r2SCAN+rVV10 with HSE06 band edges run on GeSe on phosphorene (remark: this method failed a lab check: barrier for holes) finished: hole barrier from the lower sheet into the upper = -0.347 eV
r2SCAN+rVV10 with HSE06 band edges run on bilayer with PtSSe on top of MoSi₂N₄ (remark: this method failed a lab check: barrier for holes) finished: hole barrier from the lower sheet into the upper = -0.000462 eV